crystal; symmetry; functional; result
scandium sesquioxide; No. 167; r²SCAN; "effective mass of electrons in the (001) plane 1.6 m_e; conduction-band effective mass along c 4.4 m_e"
Hf4InGeC2; P-6m2; r²SCAN; "elastic stiffness C11 291 GPa; elastic stiffness C12 79.5 GPa; elastic stiffness C13 82.9 GPa; elastic stiffness C33 279 GPa; elastic stiffness C44 102 GPa"